Simulation summary

PBEsol predicts that tetragonal RhWV2 (P4/mmm) has a cell volume V of 55.13 Å³, a number of atoms in the cell of 4 and a volume per atom of 13.78 Å³.

PBEsol predicts that hexagonal BiInAu (P63mc) has a volume of the conventional unit cell (6 atoms) of 156.1 Å³ and a volume per atom of 26.02 Å³.

PBE gives rhombohedral AlGaO3 (R3c) a volume of the unit cell (hexagonal axes) of 281.1 Å³ and a number of atoms in the cell of 30.

optB88-vdW gives D03 WTa3 (Fm-3m) a volume of the conventional unit cell of 280.4 Å³, a number of atoms in the cell of 16 and a volume per atom of 17.53 Å³.

r2SCAN gives trigonal Co2HfP2 (P-3m1) a cell volume (Z = 1) of 68.37 Å³ and a volume per atom of 13.67 Å³.

r2SCAN gives cubic SnMnMg (F-43m) a volume of the unit cell (Z = 4) of 289.2 Å³.

MACE-MPA-0 (machine-learned potential) gives orthorhombic Ca3BaTe4 (Cmmm) a unit cell volume of 573.3 Å³, a number of formula units Z of 2 and a volume per atom of 35.83 Å³.

AM05 gives rhombohedral AgTaO3 (silver tantalate) (R-3c) a volume of the conventional unit cell (hexagonal axes) of 361.2 Å³ and a number of formula units Z of 6.

r²SCAN+rVV10 gives tetragonal Al2PdS4 (P42/mcm) a cell volume V (14 atoms) of 294.6 Å³ and a volume per atom of 21.04 Å³.

PBEsol predicts that L12 Pt3Sc has a unit cell volume (4 atoms) of 61.83 Å³.

r2SCAN gives tetragonal Al2MgGeAs4 (I-42m) a cell volume of 379.4 Å³ and a number of atoms in the cell of 16.

AM05 gives tetragonal PbGeSi14 (P-42m) a unit cell volume (Z = 1) of 341.8 Å³.

r2SCAN gives monoclinic Bi2AgNaCs4 (C2/m) a unit-cell volume of 751.8 Å³, a number of atoms in the cell of 16 and a volume per atom of 46.99 Å³.

PBE gives SmVB4 (Pbam) a volume of the unit cell of 250.3 Å³, a number of atoms in the cell of 24 and a volume per atom of 10.43 Å³.

r2SCAN gives PdSeO4 (C2/c) a unit cell volume of 368.6 Å³ and a number of formula units Z of 4.

r2SCAN predicts that orthorhombic TaN (tantalum(III) nitride) (Cmcm) has a unit cell volume (8 atoms) of 85.92 Å³ and a volume per atom of 10.74 Å³.